First-principles data

[r²SCAN] NiHf3O8 [P1]: cell volume V = 130.6 Å³, number of formula units Z = 1
[DFT-LDA] cubic Rb3Bi [Fm-3m]: cell volume V (Z = 4) = 654.3 Å³
[PET-OMAD-S (machine-learned potential)] TlSbPBr [R3m]: cell volume V (hexagonal axes) = 329.4 Å³, number of atoms in the cell = 12
[GGA-PBEsol] InAg7O4 [C2/m]: cell volume V = 424.0 Å³, number of formula units Z = 2
[r²SCAN] PbZrO3 [Ima2]: cell volume V = 308.6 Å³, number of formula units Z = 4
[r²SCAN+rVV10] Fr3MnH5 [I4/mcm]: cell volume V (Z = 4) = 880.6 Å³
[DFT-LDA] ThOHF [R-3m]: cell volume V (hexagonal axes) = 295.2 Å³, number of formula units Z = 6
[GGA-PBEsol] powellite (CaMoO4): cell volume V = 305.9 Å³, number of atoms in the cell = 24, volume per atom = 12.75 Å³
[r²SCAN+rVV10] YSb3S6 [P21/m]: cell volume V (Z = 2) = 472.2 Å³, volume per atom = 23.61 Å³
[LAK] AlB2-type LuB2 [P6/mmm]: cell volume V (3 atoms) = 34.05 Å³
[rVV10] Mg2CdZnSe4 [R3m]: cell volume V (hexagonal axes) = 520.8 Å³, number of formula units Z = 3
[MS2] Cs2SnI6 [Fm-3m]: cell volume V = 1669 Å³, number of formula units Z = 4
[r²SCAN] MgBeZnSe3 [P3m1]: cell volume V = 132.0 Å³, number of formula units Z = 1, volume per atom = 22.00 Å³
[r²SCAN+rVV10] YBiO2S [P3m1]: cell volume V (5 atoms) = 86.44 Å³
[SevenNet-0 (machine-learned potential)] LaFeO3 [Pm-3m]: cell volume V (Z = 1) = 61.89 Å³
[GGA-PBE] ZrMoN2 [P-3m1]: cell volume V = 44.59 Å³, number of formula units Z = 1, volume per atom = 11.15 Å³
[rMS-RPBEl] Lu3ScSb4 [Pm-3m]: cell volume V = 219.9 Å³, number of formula units Z = 1
[GGA-PBEsol] Sc6RuTe2 [P-62m]: cell volume V = 192.1 Å³, number of atoms in the cell = 9
[GFN1-xTB (tight binding)] BeSe [P-3m1]: cell volume V (Z = 2) = 76.81 Å³
[GGA-PBEsol] CoSn4 [I41/acd]: cell volume V (Z = 8) = 866.9 Å³
[PBE+U] BaLu2V2O7 [Imm2]: cell volume V = 307.0 Å³, number of atoms in the cell = 24
[GGA-PBEsol] Pb2SnTiO6 [P4/mmm]: cell volume V (10 atoms) = 128.1 Å³
[r²SCAN] BaYPt2Ga2 [P-3m1]: cell volume V = 139.5 Å³, number of atoms in the cell = 6, volume per atom = 23.25 Å³
[GGA-PBEsol] NaLiS2 [P3m1]: cell volume V = 151.8 Å³, number of formula units Z = 2
[HSE] BaSr2LaRuZnO8 [Amm2]: cell volume V = 399.3 Å³, number of atoms in the cell = 28
[GGA-PBEsol] AgCu2In5 [Cm]: cell volume V (16 atoms) = 319.7 Å³
[r²SCAN] Co4Rh [I4/m]: cell volume V = 116.4 Å³, number of formula units Z = 2, volume per atom = 11.64 Å³
[r²SCAN] LiUN2 [P-3m1]: cell volume V = 116.2 Å³, number of formula units Z = 2
[PET-MAD-S 1.6 (machine-learned potential)] Sr2MgBi2 [Cmc21]: cell volume V = 723.0 Å³, number of formula units Z = 4
[r²SCAN] La2RuCu [Fm-3m]: cell volume V (Z = 4) = 368.8 Å³
[r²SCAN+rVV10] anti-K2NiF4-type Ca4Sb2O: cell volume V (Z = 2) = 353.4 Å³
[revTPSS] Y2Os3In [R-3m]: cell volume V (hexagonal axes) = 338.6 Å³, number of formula units Z = 3